Calculated properties

compound; symmetry; system; theory; remark; a-axis conductivity mass at room temperature [m_0]; conductivity effective mass m*_σ along c (T = 300 K) [m_0]
beryllium monoxide (BeO); P42/mnm; hole-type charge carriers; PBEsol on HSE06 bands + SOC; The power factor isn't converged with the carriers' mesh of wavevectors; 1.4; 2.9
3R-MoSe2; R3m; holes; PBEsol on HSE06 bands; The mobility isn't shown to be converged with the carriers' mesh of wavevectors; 0.79; 1.1
ScRhF6; R-3; mobile electrons; PBEsol on HSE06 bands; "The power factor isn't converged with the carriers' mesh of wavevectors; At their thermal speed the carriers would travel less than 0.5 nm between collisions, so transport in bands, which the calculation assumes, doesn't hold"; 1.9; 1.6